Computed values

* Sc₃Cu₃GeSi₂ [P-62m, #189]: r²SCAN V_zz(Si) -2.12 ×10²¹ V/m², asymmetry parameter η of the Si EFG tensor 0.00
* Hf₃Zr₃AlSb₂ [P-62m, #189]: r²SCAN V_zz(Sb) 4.45 ×10²¹ V/m², asymmetry parameter η of the Sb EFG tensor 0.00, modulus of the antimony nuclear quadrupole coupling e²Qq/h 58.4 MHz, highest nuclear quadrupole resonance frequency of antimony 17.5 MHz
* LaRuGa₅ [P4/mmm, #123]: r²SCAN V_zz(La) -2.32 ×10²¹ V/m², asymmetry parameter η of the La EFG tensor 0.00, modulus of the lanthanum nuclear quadrupole coupling e²Qq/h 11.6 MHz, highest nuclear quadrupole resonance frequency of lanthanum 2.48 MHz, V_zz(Ru) -0.53 ×10²¹ V/m², asymmetry parameter η of the Ru EFG tensor 0.00
* CdHfTeO6 [P-31c]: r²SCAN V_zz(Cd) 0.78 ×10²¹ V/m², asymmetry parameter η of the Cd EFG tensor 0.00, V_zz(Hf) 23.7 ×10²¹ V/m², asymmetry parameter η of the Hf EFG tensor 0.00, modulus of the hafnium nuclear quadrupole coupling e²Qq/h 1932 MHz, highest nuclear quadrupole resonance frequency of hafnium 414 MHz
* C₁₇H₁₃F₃O₂S [P-1, #2]: r2SCAN+rVV10 V_zz(S) -24.1 ×10²¹ V/m², asymmetry parameter η of the S EFG tensor 0.79, modulus of the sulfur nuclear quadrupole coupling e²Qq/h 40.4 MHz, highest nuclear quadrupole resonance frequency of sulfur 22.2 MHz
* Hf₃CoPd₂Al₃ [P-62m, #189]: r²SCAN V_zz(Al) 0.48 ×10²¹ V/m², asymmetry parameter η of the Al EFG tensor 0.80, modulus of the aluminum nuclear quadrupole coupling e²Qq/h 1.72 MHz, highest nuclear quadrupole resonance frequency of aluminum 0.469 MHz
* LaZnAl [Ima2, #46]: r²SCAN V_zz(La) 10.8 ×10²¹ V/m², asymmetry parameter η of the La EFG tensor 0.38, modulus of the lanthanum nuclear quadrupole coupling e²Qq/h 53.6 MHz, highest nuclear quadrupole resonance frequency of lanthanum 11.3 MHz, V_zz(Zn) 2.24 ×10²¹ V/m², asymmetry parameter η of the Zn EFG tensor 0.62
* Y₂Te [C2/m, #12]: r2SCAN+rVV10 V_zz(Te) 9.21 ×10²¹ V/m²
* Y₄PSe₃ [I4/mmm, #139]: r²SCAN V_zz(P) -2.13 ×10²¹ V/m², asymmetry parameter η of the P EFG tensor 0.00
* Zr₂RuRh [P4/mmm, #123]: r²SCAN V_zz(Zr) 1.37 ×10²¹ V/m², asymmetry parameter η of the Zr EFG tensor 0.59, modulus of the zirconium nuclear quadrupole coupling e²Qq/h 5.83 MHz, highest nuclear quadrupole resonance frequency of zirconium 1.65 MHz, V_zz(Ru) -2.01 ×10²¹ V/m², asymmetry parameter η of the Ru EFG tensor 0.00
* Zr₃Ni₂PtZn₃ [P-62m, #189]: r²SCAN V_zz(Zr) -1.99 ×10²¹ V/m², asymmetry parameter η of the Zr EFG tensor 0.70, modulus of the zirconium nuclear quadrupole coupling e²Qq/h 8.46 MHz, highest nuclear quadrupole resonance frequency of zirconium 2.35 MHz, V_zz(Ni) 6.64 ×10²¹ V/m², asymmetry parameter η of the Ni EFG tensor 0.00
* BaPa₂F₁₁ [Ibam, #72]: r²SCAN V_zz(Ba) 3.39 ×10²¹ V/m², asymmetry parameter η of the Ba EFG tensor 0.95, modulus of the barium nuclear quadrupole coupling e²Qq/h 19.3 MHz, highest nuclear quadrupole resonance frequency of barium 11.0 MHz
* Mg₂RhCu₃ [R-3m, #166]: r²SCAN V_zz(Mg) 1.16 ×10²¹ V/m², asymmetry parameter η of the Mg EFG tensor 0.00, modulus of the magnesium nuclear quadrupole coupling e²Qq/h 5.60 MHz, highest nuclear quadrupole resonance frequency of magnesium 1.68 MHz, V_zz(Rh) -11.3 ×10²¹ V/m², asymmetry parameter η of the Rh EFG tensor 0.00
* Mg2TeS [R3m]: r2SCAN+rVV10 V_zz(Te) 10.7 ×10²¹ V/m², asymmetry parameter η of the Te EFG tensor 0.00, V_zz(S) -2.40 ×10²¹ V/m², asymmetry parameter η of the S EFG tensor 0.00, modulus of the sulfur nuclear quadrupole coupling e²Qq/h 4.03 MHz, highest nuclear quadrupole resonance frequency of sulfur 2.02 MHz
* CaInTaO5 [C2/c]: r²SCAN V_zz(Ca) 4.98 ×10²¹ V/m², asymmetry parameter η of the Ca EFG tensor 0.43, modulus of the calcium nuclear quadrupole coupling e²Qq/h 4.91 MHz, highest nuclear quadrupole resonance frequency of calcium 1.03 MHz, V_zz(In) 7.71 ×10²¹ V/m², asymmetry parameter η of the In EFG tensor 0.56
* K5Nb(CN)8 [I-4]: r²SCAN V_zz(Nb) 10.2 ×10²¹ V/m², asymmetry parameter η of the Nb EFG tensor 0.00, modulus of the niobium nuclear quadrupole coupling e²Qq/h 78.8 MHz, highest nuclear quadrupole resonance frequency of niobium 13.1 MHz
* La₁₅In₄Al [P4/mmm, #123]: r²SCAN V_zz(Al) -0.31 ×10²¹ V/m², asymmetry parameter η of the Al EFG tensor 0.00, modulus of the aluminum nuclear quadrupole coupling e²Qq/h 1.08 MHz, highest nuclear quadrupole resonance frequency of aluminum 0.325 MHz
* elpasolite Rb₂KScF₆ [Fm-3m, #225]: r²SCAN V_zz(Rb) 0.00 ×10²¹ V/m², V_zz(K) 0.00 ×10²¹ V/m², V_zz(Sc) 0.00 ×10²¹ V/m², V_zz(F) 0.97 ×10²¹ V/m², asymmetry parameter η of the F EFG tensor 0.00
* Sr2RhPtIn4 [Amm2]: r²SCAN V_zz(Rh) 6.12 ×10²¹ V/m²
* Mg2RhPt5 [Pbam]: r²SCAN V_zz(Mg) -0.04 ×10²¹ V/m², modulus of the magnesium nuclear quadrupole coupling e²Qq/h 0.216 MHz, highest nuclear quadrupole resonance frequency of magnesium 0.064 MHz, V_zz(Rh) -2.75 ×10²¹ V/m², asymmetry parameter η of the Rh EFG tensor 0.15
* FrSO₃F [P2₁/c, #14]: r²SCAN V_zz(Fr) 3.84 ×10²¹ V/m², asymmetry parameter η of the Fr EFG tensor 0.92, V_zz(S) 10.2 ×10²¹ V/m², asymmetry parameter η of the S EFG tensor 0.03, modulus of the sulfur nuclear quadrupole coupling e²Qq/h 17.2 MHz, highest nuclear quadrupole resonance frequency of sulfur 8.59 MHz
* Ag₃ZrTe₄ [P-43m, #215]: r2SCAN+rVV10 V_zz(Ag) -2.90 ×10²¹ V/m², asymmetry parameter η of the Ag EFG tensor 0.00, V_zz(Zr) 0.00 ×10²¹ V/m², V_zz(Te) -21.0 ×10²¹ V/m², asymmetry parameter η of the Te EFG tensor 0.00
* Fr₂TlCuF₆ [Fm-3m, #225]: r²SCAN V_zz(Fr) 0.041 ×10²¹ V/m², asymmetry parameter η of the Fr EFG tensor 0.00, V_zz(Tl) -0.64 ×10²¹ V/m², asymmetry parameter η of the Tl EFG tensor 0.00, V_zz(Cu) 0.014 ×10²¹ V/m², asymmetry parameter η of the Cu EFG tensor 0.00
* Pt₂Zn₃In₂ [P6₃/mmc, #194]: r²SCAN V_zz(In) -1.79 ×10²¹ V/m², asymmetry parameter η of the In EFG tensor 0.00, modulus of the indium nuclear quadrupole coupling e²Qq/h 33.4 MHz, highest nuclear quadrupole resonance frequency of indium 5.57 MHz
* BC9N2Br2Cl5F2 [P-1]: r2SCAN+rVV10 V_zz(B) -0.24 ×10²¹ V/m², asymmetry parameter η of the B EFG tensor 0.97, modulus of the boron nuclear quadrupole coupling e²Qq/h 0.232 MHz, highest nuclear quadrupole resonance frequency of boron 0.133 MHz
* Ca₄GeP [P4/mmm, #123]: r²SCAN V_zz(Ca) -1.01 ×10²¹ V/m², asymmetry parameter η of the Ca EFG tensor 0.73, modulus of the calcium nuclear quadrupole coupling e²Qq/h 0.998 MHz, highest nuclear quadrupole resonance frequency of calcium 0.202 MHz, V_zz(Ge) 0.99 ×10²¹ V/m², asymmetry parameter η of the Ge EFG tensor 0.00
* CsCd₂InCl₆ [Cmcm, #63]: r2SCAN+rVV10 V_zz(In) -1.41 ×10²¹ V/m², asymmetry parameter η of the In EFG tensor 0.86, modulus of the indium nuclear quadrupole coupling e²Qq/h 26.3 MHz, highest nuclear quadrupole resonance frequency of indium 4.11 MHz
* K₇O₂Cl₃ [I4/mmm, #139]: r2SCAN+rVV10 V_zz(O) 0.72 ×10²¹ V/m², asymmetry parameter η of the O EFG tensor 0.00, modulus of the oxygen nuclear quadrupole coupling e²Qq/h 0.449 MHz, highest nuclear quadrupole resonance frequency of oxygen 0.135 MHz
* CrSbSe [P2₁3, #198]: r²SCAN V_zz(Cr) -0.139 ×10²¹ V/m², asymmetry parameter η of the Cr EFG tensor 0.00, modulus of the chromium nuclear quadrupole coupling e²Qq/h 0.503 MHz, highest nuclear quadrupole resonance frequency of chromium 0.251 MHz, V_zz(Sb) 55.1 ×10²¹ V/m², asymmetry parameter η of the Sb EFG tensor 0.00
* Hg3NpSe2Cl6 [C2/m]: r2SCAN+U V_zz(Se) -23.5 ×10²¹ V/m², asymmetry parameter η of the Se EFG tensor 0.51
* Cs2TlCuBr5 [Cmc21]: r2SCAN+U+rVV10 V_zz(Tl) -8.33 ×10²¹ V/m², asymmetry parameter η of the Tl EFG tensor 0.46, V_zz(Cu) 1.64 ×10²¹ V/m², asymmetry parameter η of the Cu EFG tensor 0.35, modulus of the copper nuclear quadrupole coupling e²Qq/h 8.74 MHz, highest nuclear quadrupole resonance frequency of copper 4.46 MHz
* infinite-layer CaCuO₂: r²SCAN V_zz(Ca) -1.18 ×10²¹ V/m², asymmetry parameter η of the Ca EFG tensor 0.00, modulus of the calcium nuclear quadrupole coupling e²Qq/h 1.16 MHz, highest nuclear quadrupole resonance frequency of calcium 0.249 MHz, V_zz(Cu) -0.42 ×10²¹ V/m², asymmetry parameter η of the Cu EFG tensor 0.00